{"compound": "Li3LaAs2", "space_group": "P-3m1", "method": "r2SCAN-L", "unit-cell volume (6 atoms) [Å³]": 114.6}
{"compound": "indium niobate", "space_group": "P2/c", "method": "PET-OMAD-S (machine-learned potential)", "unit cell volume [Å³]": 144.9, "number of atoms in the cell": 12}
{"compound": "LiTaS3", "space_group": "Amm2", "method": "DFT (PBEsol)", "unit cell volume [Å³]": 225.3, "number of atoms in the cell": 10}
{"compound": "CsAuO", "space_group": "Cmcm", "method": "r2SCAN+rVV10", "volume of the conventional unit cell [Å³]": 349.4, "number of formula units Z": 4}
{"compound": "Au8In2SnPbSb4", "space_group": "Cmmm", "method": "DFT (PBEsol)", "unit cell volume [Å³]": 729.6, "number of formula units Z": 2}
{"compound": "ordered InP0.6As0.4", "space_group": "R3m", "method": "PET-OMat-S (machine-learned potential)", "unit cell volume (hexagonal axes, 30 atoms) [Å³]": 831.2, "volume per atom [Å³]": 27.71}
{"compound": "Li4Co5SnO12", "space_group": "C2/m", "method": "r2SCAN+U", "cell volume (44 atoms) [Å³]": 408.3}
{"compound": "BaPdH2", "space_group": "P4/mbm", "method": "DFT (PBEsol)", "unit-cell volume [Å³]": 121.6, "number of formula units Z": 2}
{"compound": "YFeB", "space_group": "P4/nmm", "method": "PET-OMat-S (machine-learned potential)", "volume of the conventional unit cell (Z = 2) [Å³]": 96.01}
{"compound": "Sc2Si", "space_group": "Cmcm", "method": "optB88-vdW", "unit cell volume (12 atoms) [Å³]": 244.5}
{"compound": "Zr2Ir3Cd2", "space_group": "R-3m", "method": "r2SCAN meta-GGA", "unit cell volume (hexagonal axes, Z = 3) [Å³]": 396.3}
{"compound": "lutetium phosphate", "space_group": "P4/nbm", "method": "MACE-MPA-0 (machine-learned potential)", "conventional cell volume (Z = 2) [Å³]": 127.2, "volume per atom [Å³]": 10.60}
{"compound": "TiNi4P2", "space_group": "P42/mnm", "method": "r2SCAN meta-GGA", "cell volume [Å³]": 161.4, "number of atoms in the cell": 14, "volume per atom [Å³]": 11.53}
{"compound": "YScO4", "space_group": "Cm", "method": "SevenNet-0 (machine-learned potential)", "volume of the unit cell [Å³]": 144.8, "number of atoms in the cell": 12}
{"compound": "Cd3Zr2O7", "space_group": "Cmc21", "method": "HSE06 hybrid DFT", "volume of the conventional unit cell (48 atoms) [Å³]": 625.9}
{"compound": "MgPt2In", "space_group": "I4/mmm", "method": "HISS+SOC", "unit cell volume [Å³]": 130.0, "number of formula units Z": 2, "volume per atom [Å³]": 16.25}
{"compound": "BaSrZr2O6", "space_group": "I-42m", "method": "rigid-ion Morse (force field)", "unit cell volume [Å³]": 290.4, "number of formula units Z": 2}
{"compound": "AgCuAuI2Br2", "space_group": "C2", "method": "PET-OMat-S (machine-learned potential)", "remark": "doubtful: it relaxed to a cell whose proportions differ from the given one's by over 8%", "cell volume [Å³]": 455.6, "number of atoms in the cell": 14}
{"compound": "Pb3Au2Zn2P4", "space_group": "P-3m1", "method": "DFT-LDA", "volume of the unit cell (Z = 1) [Å³]": 226.5, "volume per atom [Å³]": 20.59}
{"compound": "Ba2TiNbO6", "space_group": "P4/mmm", "method": "MACE-MPA-0 (machine-learned potential)", "cell volume [Å³]": 137.9, "number of formula units Z": 1}
{"compound": "C12H18Cd2Cl4N6Se2", "space_group": "P-1", "method": "HSE06+D3(BJ)", "volume of the conventional unit cell (Z = 1) [Å³]": 535.2, "volume per atom [Å³]": 12.16}
{"compound": "LiAlSbNbO6", "space_group": "Pm", "method": "MACE-MPA-0+D3(BJ) (machine-learned potential)", "unit cell volume (Z = 1) [Å³]": 124.9, "volume per atom [Å³]": 12.49}
{"compound": "ZrRh", "space_group": "Cmcm", "method": "r2SCAN meta-GGA", "unit cell volume (Z = 8) [Å³]": 289.1}
{"compound": "ordered Cs0.5Rb0.5HgBi", "space_group": "P4mm", "method": "r2SCAN-L", "unit cell volume (6 atoms) [Å³]": 237.8, "volume per atom [Å³]": 39.64}